Calculated properties

[r2SCAN meta-GGA] white tin (Sn): unit cell volume (4 atoms) = 110.4 Å³, volume per atom = 27.61 Å³
[MACE-MPA-0 (machine-learned potential)] Sc2Ru3Co (R-3m, #166): unit cell volume (hexagonal axes, Z = 3) = 286.2 Å³
[DFT (PBEsol)] Hf2Cu3Ga (R-3m): unit cell volume (hexagonal axes) = 266.6 Å³, number of atoms in the cell = 18
[PET-OMat-S (machine-learned potential)] CeNiSi4 (Cmcm): unit cell volume = 390.1 Å³, number of atoms in the cell = 24, volume per atom = 16.25 Å³
[r2SCAN meta-GGA] Rb2InGe4As7 (Cm, #8): unit cell volume (Z = 2) = 800.2 Å³, volume per atom = 28.58 Å³
[DFT (PBEsol)] Hf4FeCuP2 (Pm, #6): unit cell volume (8 atoms) = 127.5 Å³, volume per atom = 15.94 Å³
[DFT (PBEsol)] SiC (P-6m2, #187): unit cell volume = 17.92 Å³, number of atoms in the cell = 2
[DFT (PBEsol)] YZr3Co6Al2 (R3m, #160): unit cell volume (hexagonal axes) = 513.3 Å³, number of formula units Z = 3, volume per atom = 14.26 Å³